{"formula": "CsRh4Ge3", "sg": "R-3m, no. 166", "xc": "r2SCAN+rVV10", "conventional cell volume (hexagonal axes) [Å³]": 500.2, "number of atoms in the cell": 24}
{"formula": "Hf2TiGe2", "sg": "C2/m, no. 12", "xc": "HSE06", "cell volume [Å³]": 364.2, "number of formula units Z": 4}
{"formula": "Cu8Al", "sg": "I4/mmm, no. 139", "xc": "r2SCAN", "conventional cell volume [Å³]": 211.0, "number of atoms in the cell": 18}
{"formula": "HgBiP", "sg": "R3m, no. 160", "xc": "LDA", "unit cell volume (hexagonal axes) [Å³]": 226.0, "number of formula units Z": 3}
{"formula": "YIr3GaSi", "sg": "Pmma", "xc": "r2SCAN", "cell volume V [Å³]": 198.7, "number of formula units Z": 2, "volume per atom [Å³]": 16.56}
{"formula": "Sc2IrSn", "sg": "P4/mmm, no. 123", "xc": "r2SCAN", "volume of the unit cell (4 atoms) [Å³]": 78.83}
{"formula": "Ag3F8", "sg": "P-1, no. 2", "xc": "r2SCAN", "cell volume (Z = 1) [Å³]": 166.3}
{"formula": "Ni3Ag4", "sg": "I4/mmm", "xc": "EAM (force field)", "unit cell volume (Z = 2) [Å³]": 208.4}
{"formula": "CdSiN2", "sg": "I-42d, no. 122", "xc": "MS0", "volume of the unit cell [Å³]": 189.1, "number of atoms in the cell": 16}
{"formula": "rock-salt LaP", "sg": "Fm-3m", "xc": "PET-OMat-S (machine-learned potential)", "unit cell volume (Z = 4) [Å³]": 221.7}
{"formula": "ZrGeO4", "sg": "I41/amd", "xc": "HSE06", "unit cell volume (Z = 4) [Å³]": 281.0, "volume per atom [Å³]": 11.71}
{"formula": "Hg5Sn3Se8", "sg": "R-3m, no. 166", "xc": "HSE06", "volume of the conventional unit cell (hexagonal axes, 48 atoms) [Å³]": 1178}
{"formula": "In2CoNiBi2", "sg": "R3m, no. 160", "xc": "PBEsol", "volume of the unit cell (hexagonal axes, Z = 3) [Å³]": 376.2, "volume per atom [Å³]": 20.90}
{"formula": "Pd8AuSn2", "sg": "C2/m, no. 12", "xc": "PET-OMAD-S (machine-learned potential)", "unit cell volume [Å³]": 346.1, "number of atoms in the cell": 22, "volume per atom [Å³]": 15.73}
{"formula": "SrPd2SiSb", "sg": "I4mm, no. 107", "xc": "SevenNet-0 (machine-learned potential)", "volume of the unit cell [Å³]": 214.2, "number of atoms in the cell": 10}
{"formula": "Ge3Si11", "sg": "I-4m2, no. 119", "xc": "PBEsol", "conventional cell volume [Å³]": 575.4, "number of atoms in the cell": 28}
{"formula": "Co3Ga", "sg": "Fm-3m, no. 225", "xc": "r2SCAN", "remark": "doubtful", "unit cell volume [Å³]": 182.6, "number of formula units Z": 4}
{"formula": "Tl4Si5O12", "sg": "C2/c, no. 15", "xc": "r2SCAN", "volume of the conventional unit cell (Z = 4) [Å³]": 1418}
{"formula": "PbGeO2", "sg": "Cm, no. 8", "xc": "rev-vdW-DF2", "volume of the conventional unit cell [Å³]": 276.7, "number of atoms in the cell": 16}
{"formula": "SrZrO3", "sg": "R-3c, no. 167", "xc": "r2SCAN", "volume of the conventional unit cell (hexagonal axes) [Å³]": 419.7, "number of formula units Z": 6}
{"formula": "CsPbF3", "sg": "Cmcm, no. 63", "xc": "HSE06", "volume of the conventional unit cell (40 atoms) [Å³]": 971.2}
{"formula": "γ-Ti3O5", "sg": "C2/c", "xc": "GFN1-xTB (tight binding)", "unit cell volume [Å³]": 303.2, "number of formula units Z": 4}
{"formula": "Ba2AuBi", "sg": "Fm-3m, no. 225", "xc": "HSE06", "unit-cell volume (16 atoms) [Å³]": 585.6, "volume per atom [Å³]": 36.60}
{"formula": "ScIn3S6", "sg": "I41/amd", "xc": "r2SCAN+rVV10", "volume of the conventional unit cell [Å³]": 1870, "number of formula units Z": 8, "volume per atom [Å³]": 23.38}
{"formula": "SnGe", "sg": "P6_3mc, no. 186", "xc": "GFN1-xTB (tight binding)", "unit-cell volume (4 atoms) [Å³]": 113.1}
{"formula": "YC", "sg": "F-43m", "xc": "SOGGA11", "unit cell volume (8 atoms) [Å³]": 161.0, "volume per atom [Å³]": 20.13}
{"formula": "Sr2CoFeF9", "sg": "P2_1, no. 4", "xc": "PBE+U", "volume of the conventional unit cell [Å³]": 373.1, "number of formula units Z": 2, "volume per atom [Å³]": 14.35}
{"formula": "Er4Ni9In13", "sg": "P-6m2", "xc": "PBE", "unit cell volume (Z = 1) [Å³]": 507.5, "volume per atom [Å³]": 19.52}
{"formula": "Ni3Cr4NbO12", "sg": "R3, no. 146", "xc": "r2SCAN+U", "cell volume (hexagonal axes) [Å³]": 599.4, "number of formula units Z": 3, "volume per atom [Å³]": 9.990}
{"formula": "Sr2CoPO6", "sg": "Fm-3m, no. 225", "xc": "LDA", "volume of the unit cell (40 atoms) [Å³]": 404.9}
{"formula": "TaNbSe5", "sg": "Cmcm, no. 63", "xc": "r2SCAN", "cell volume V [Å³]": 1104, "number of atoms in the cell": 28, "volume per atom [Å³]": 39.43}
{"formula": "CsIrS2", "sg": "R3m, no. 160", "xc": "r2SCAN", "unit cell volume (hexagonal axes, 12 atoms) [Å³]": 270.5}